Simulation summary

| Formula | Method | Remark | Result |
|---|---|---|---|
| monolayer SnSe$_2$ stacked on monolayer In2Se3-oct | HSE06 with r2SCAN's spin-orbit shift | - | calculated band gap E$_g$ of In$_2$Se$_3$-oct 1.504 eV; calculated band gap E$_g$ of SnSe$_2$ 1.452 eV |
| monolayer MoO$_3$ stacked on monolayer CdI$_2$ | HSE06 with r2SCAN's spin-orbit shift | unreliable, as it has next to no gap | calculated band gap E$_g$ of CdI$_2$ 3.12 eV; calculated band gap E$_g$ of MoO$_3$ 3.04 eV |
| monolayer MoSe$_2$ stacked on monolayer PtSe$_2$ | HSE06 with r2SCAN's spin-orbit shift | - | calculated band gap E$_g$ of PtSe$_2$ 1.74 eV; calculated band gap E$_g$ of MoSe$_2$ 1.79 eV |
| monolayer MgI$_2$ stacked on monolayer ZrS$_2$ | HSE06 with r2SCAN's spin-orbit shift | - | calculated band gap E$_g$ of ZrS$_2$ 1.98 eV; calculated band gap E$_g$ of MgI$_2$ 4.25 eV |